glassy Se₀.₆Ge₀.₃P₀.₁ / r²SCAN+rVV10 (remark: a learned potential made the glass) / electronic dielectric constant 6.78 / static dielectric constant 9.74
amorphous B50N50 at 2.735 g/cm³ / r²SCAN+rVV10 (remark: a learned potential made the glass) / electronic dielectric constant 4.59 / static dielectric constant 7.55
amorphous Al79Y21 oxide / r²SCAN+rVV10 (remark: a learned potential made the glass) / electronic dielectric constant 3.03 / static dielectric constant 10.2
glassy Si₀.₇₂Li₀.₂₈O₁.₅₈ / r²SCAN+rVV10 (remark: a learned potential made the glass) / electronic dielectric constant 2.22 / static dielectric constant 5.15
glassy In₀.₇₇Sn₀.₂₃O₁.₆₁ / r²SCAN+rVV10 (remark: a learned potential made the glass) / electronic dielectric constant 4.46 / static dielectric constant 15.9
glassy As₂₆S₃₃Se₄₁ / r²SCAN+rVV10 (remark: a learned potential made the glass) / electronic dielectric constant 7.21 / static dielectric constant 10.2
amorphous Al35Si35K25Sr5 oxide / r²SCAN+rVV10 (remark: a learned potential made the glass; the cells have voids) / electronic dielectric constant 2.32 / static dielectric constant 7.01
glassy ZrYSiOxNy (Zr:Y:Si = 67:26:7, O:N = 64:36) / r²SCAN+rVV10 (remark: a learned potential made the glass) / electronic dielectric constant 5.53 / static dielectric constant 26.2
amorphous N55Si45 at 2.805 g/cm³ / r²SCAN+rVV10 (remark: a learned potential made the glass) / electronic dielectric constant 4.57 / static dielectric constant 9.15